Simulation summary

At the GGA-PBEsol level, La3Cu3Bi4 (No. 220) ([110] axis strained uniaxially by +1%) shows an energy relative to the unstrained cell of 0.867 meV/atom and a uniaxial stress, positive in tension of 1.145 GPa. At the r²SCAN level, Ba2CaWN4 (No. 61) shows an electron mass (along a) of 0.68 m_e, an electron mass (along c) of 1.1 m_e and an electron mass (along b) of 4.7 m_e. At the TM level, SrMgZnSi2 (No. 131) shows an energy of formation of -0.3 eV/atom. According to Hartree-Fock, LiVF6 (No. 12) has a theoretical band gap of 14.9 eV.